Simulation summary

C18H12N2NiS2 in P21/c by r²SCAN+rVV10 => elastic constant (C11) 36.8 GPa, elastic constant (C12) 11.1 GPa, elastic constant (C13) 9.4 GPa, elastic constant (C22) 23.6 GPa, elastic constant (C23) 17.3 GPa, elastic constant (C33) 21.9 GPa
ordered Mg0.5Zn0.5Se in P3m1, No. 156 by PBEsol => elastic constant C13 37.20 GPa, elastic constant C33 96.43 GPa, elastic constant C44 15.25 GPa, Poisson's ratio (Hill average) 0.346, longitudinal speed of sound in a polycrystal 4.353 km/s, transverse speed of sound in a polycrystal 2.113 km/s
AgBiSnS3 in P21/m, No. 11 by r²SCAN+rVV10 shifted to the HSE06 gap => calculated onset above band gap 0.12 eV, onset of direct absorption at 10 per μm 2.15 eV, direct absorption at 589 nm 9.2 per μm, efficiency of an ideal solar cell 0.5 μm thick by direct absorption 26.9 %
Rb2SrMgH6 in Fm-3m, No. 225 by r²SCAN shifted to the HSE06 gap => onset of direct absorption at 10 per μm 4.82 eV, direct absorption at 589 nm 0.00 per μm, efficiency of an ideal solar cell 0.5 μm thick by direct absorption 0.0 %
Pd6Cu2Al in Fmmm, No. 69 by r2SCAN => absorption of a small sphere in water (400 to 700 nm) 21 μm²/μm³, absorption of a small sphere in water (700 to 1350 nm) 4.8 μm²/μm³
Ti3Mo2Mn4Al3C6 in Cmcm, No. 63 by PBEsol => bulk modulus 188 GPa
Li2SrRu2O7 in I4/mmm, No. 139 by r2SCAN => net moment 0.00 μB per atom
gamma-nickel(II) orthosilicate by r²SCAN+U+rVV10 => bulk modulus 230 GPa [measured: bulk modulus = 227 GPa (spinel, K' fixed at 4)]
LaPdAs in P63/mmc, No. 194 by r2SCAN => nearest neighbours (Pd–As) 2.54 Å, nearest neighbours (La–Pd) 3.24 Å
ZrNb2Mo in Immm, No. 71 by r2SCAN => volume 18.4 Å³ per atom
EuCu2Sn2 in C2/m, No. 12 by r2SCAN => mean Bader basin volume (Eu) 21.1 Å³, mean Bader basin volume (Cu) 16.5 Å³, mean Bader basin volume (Sn) 26.8 Å³
Hf6MoZn5 in Cmmm, No. 65 by r2SCAN => states at the Fermi level per eV per atom of its element (Hf 5d) 0.95, states at the Fermi level per eV per atom of its element (Mo 4d) 0.24, states at the Fermi level per eV per atom of its element (Zn 3d) 0.017
La2Zr2O7 (110) (Fd-3m)/ZnS (110) (F-43m) by r²SCAN+rVV10 => work of separation 0.772 J/m², shortest distance across 1.97 Å, interface dipole -1.65 eV
bridgmanite (MgSiO3) in Pnma by r2SCAN => strongest infrared line 489 cm-1, strongest infrared line's intensity 785 km/mol, total infrared intensity 4608 km/mol, highest polar longitudinal frequency 945 cm-1
La2MgNiO6 in R-3, No. 148, N-for-O substitution (N_O) by r²SCAN with HSE06 band edges => transition level above valence band (0/-1) 1.93 eV, transition level below conduction band (0/-1) 0.74 eV
Ti3FeCo2 in P-3m1 by r²SCAN with spin–orbit coupling => magnetic anisotropy energy 0.0025 meV per magnetic atom, magnetic anisotropy field 0.14 T, magnetic hardness parameter 0.52, bound on the energy product 14 kJ/m³, spin magnetisation 0.27 T